Computed values

r2SCAN+rVV10 shifted to the HSE06 gap run on AuPbLiSe2 (P2/c) finished: computed optical absorption onset relative to E_g = 1.19 eV, absorption threshold for vertical transitions at α = 10 μm⁻¹ = 2.62 eV, absorption coefficient at 589 nm from direct transitions = 0.98 per μm, ideal solar cell efficiency for a 0.5 μm thick absorber with direct absorption only = 7.6 %
r2SCAN+rVV10 shifted to the HSE06 gap run on AgCe2CsS5 (I4/mcm) finished: computed optical absorption onset relative to E_g = 0.12 eV, absorption threshold for vertical transitions at α = 10 μm⁻¹ = 1.39 eV, absorption coefficient at 589 nm from direct transitions = 39 per μm, ideal solar cell efficiency for a 0.5 μm thick absorber with direct absorption only = 29.0 %
r2SCAN+U shifted to the HSE06 gap run on TiMn3CaSr3O12 (Pma2) finished: computed optical absorption onset relative to E_g = 0.40 eV, absorption threshold for vertical transitions at α = 10 μm⁻¹ = 2.69 eV, absorption coefficient at 589 nm from direct transitions = 0.029 per μm, ideal solar cell efficiency for a 0.5 μm thick absorber with direct absorption only = 13.9 %
r2SCAN shifted to the HSE06 gap run on Co2VScSb2 (Pmn21) finished: computed optical absorption onset relative to E_g = 0.36 eV, absorption threshold for vertical transitions at α = 10 μm⁻¹ = 1.65 eV, absorption coefficient at 589 nm from direct transitions = 47 per μm, ideal solar cell efficiency for a 0.5 μm thick absorber with direct absorption only = 22.7 %
r2SCAN+rVV10 shifted to the HSE06 gap run on PdRb2Br3F (Amm2) finished: computed optical absorption onset relative to E_g = 0.70 eV, absorption threshold for vertical transitions at α = 10 μm⁻¹ = 3.96 eV, absorption coefficient at 589 nm from direct transitions = 0.00 per μm, ideal solar cell efficiency for a 0.5 μm thick absorber with direct absorption only = 2.7 %
r2SCAN+rVV10 shifted to the HSE06 gap run on AgLaCaTe3 (P21/m) finished: computed optical absorption onset relative to E_g = 0.38 eV, absorption threshold for vertical transitions at α = 10 μm⁻¹ = 2.52 eV, absorption coefficient at 589 nm from direct transitions = 3.2 per μm, ideal solar cell efficiency for a 0.5 μm thick absorber with direct absorption only = 22.2 %
r2SCAN+rVV10 shifted to the HSE06 gap run on Ga2MgSe4 (R-3m) finished: computed optical absorption onset relative to E_g = 0.99 eV, absorption threshold for vertical transitions at α = 10 μm⁻¹ = 3.47 eV, absorption coefficient at 589 nm from direct transitions = 0.68 per μm, ideal solar cell efficiency for a 0.5 μm thick absorber with direct absorption only = 18.0 %
r2SCAN shifted to the HSE06 gap run on CuAgFr2F6 (I4/mmm) finished: computed optical absorption onset relative to E_g = 0.24 eV, absorption threshold for vertical transitions at α = 10 μm⁻¹ = 2.13 eV, ideal solar cell efficiency for a 0.5 μm thick absorber with direct absorption only = 18.1 %
r2SCAN+rVV10 shifted to the HSE06 gap run on FeLa6Cl11 (C2/m) finished: computed optical absorption onset relative to E_g = 0.50 eV, absorption threshold for vertical transitions at α = 10 μm⁻¹ = 1.56 eV, absorption coefficient at 589 nm from direct transitions = 7.8 per μm, ideal solar cell efficiency for a 0.5 μm thick absorber with direct absorption only = 16.2 %
r2SCAN+rVV10 shifted to the HSE06 gap run on Cs3TlO2 (Pmmn) finished: computed optical absorption onset relative to E_g = 0.00 eV, absorption threshold for vertical transitions at α = 10 μm⁻¹ = 3.47 eV, ideal solar cell efficiency for a 0.5 μm thick absorber with direct absorption only = 30.1 %
r2SCAN shifted to the HSE06 gap run on PdCaBaO3 (C2/m) finished: computed optical absorption onset relative to E_g = 0.90 eV, absorption threshold for vertical transitions at α = 10 μm⁻¹ = 3.59 eV, absorption coefficient at 589 nm from direct transitions = 0.00 per μm, ideal solar cell efficiency for a 0.5 μm thick absorber with direct absorption only = 3.3 %
r2SCAN+rVV10 shifted to the HSE06 gap run on SrAgSb (P63/mmc) finished: computed optical absorption onset relative to E_g = 0.59 eV, absorption threshold for vertical transitions at α = 10 μm⁻¹ = 1.92 eV, absorption coefficient at 589 nm from direct transitions = 14 per μm, ideal solar cell efficiency for a 0.5 μm thick absorber with direct absorption only = 7.7 %
r2SCAN+rVV10 shifted to the HSE06 gap run on dimorphite (As4S3) (Pnma) finished: computed optical absorption onset relative to E_g = 0.37 eV, absorption threshold for vertical transitions at α = 10 μm⁻¹ = 3.41 eV, absorption coefficient at 589 nm from direct transitions = 0.00 per μm, ideal solar cell efficiency for a 0.5 μm thick absorber with direct absorption only = 3.4 %
r2SCAN+rVV10 shifted to the HSE06 gap run on defect chalcopyrite CdGa2Se4 (I-4) finished: computed optical absorption onset relative to E_g = 0.04 eV, absorption threshold for vertical transitions at α = 10 μm⁻¹ = 3.46 eV, absorption coefficient at 589 nm from direct transitions = 0.00 per μm, ideal solar cell efficiency for a 0.5 μm thick absorber with direct absorption only = 12.6 %
r2SCAN+rVV10 shifted to the HSE06 gap run on Pb2Cs3Br4Cl3 (Imm2) finished: computed optical absorption onset relative to E_g = 0.00 eV, absorption threshold for vertical transitions at α = 10 μm⁻¹ = 3.52 eV, absorption coefficient at 589 nm from direct transitions = 0.00 per μm, ideal solar cell efficiency for a 0.5 μm thick absorber with direct absorption only = 7.9 %
r2SCAN shifted to the HSE06 gap + spin-orbit coupling run on Bi2Te2S (P21/m) finished: computed optical absorption onset relative to E_g = 0.26 eV, absorption threshold for vertical transitions at α = 10 μm⁻¹ = 0.77 eV, absorption coefficient at 589 nm from direct transitions = 58 per μm, ideal solar cell efficiency for a 0.5 μm thick absorber with direct absorption only = 3.8 %